formula; system; method; remark; binding energy Eb (C_O⁺⁴ + In_Ga⁰ ⇌ (C_O–In_Ga)⁺⁴, energy cost of separating the pair) [eV]
β-Ga₂O₃; pair made of a C atom occupying an O lattice site and an In atom occupying a Ga lattice site (C_O–In_Ga); PBE0; C_O–In_Ga(+4) may not be converged; -0.46